formula, space group, theory, hole mass (harmonic mean over directions) [m_e]
BGa₄P₅, "I4̄, No. 82", r²SCAN, 0.248